DFT results

| crystal | system | method | 50% quantile of the κL-weighted phonon frequency distribution for a 100 nm grain size [cm⁻¹] | 90% quantile of the κL-weighted phonon frequency distribution for a 100 nm grain size [cm⁻¹] |
|---|---|---|---|---|
| scheelite-type ScLiF4 | at a temperature of 600 K | r2SCAN | 93 | 373 |